Simulation summary

formula  space group  case  method  maximum p-type thermoelectric figure of merit at 600 K (κ$_L$ scaled from 300 K)
Ag2CuTaTe4  P-42m, tetragonal  temperature: 600, bands: hse06, carriers: holes, doping: 19  derived from AMSET without the carriers' screening of phonons (r2SCAN's bands fitted to HSE06's, with spin-orbit coupling), and from the phonons' Boltzmann equation (r2SCAN)  0.74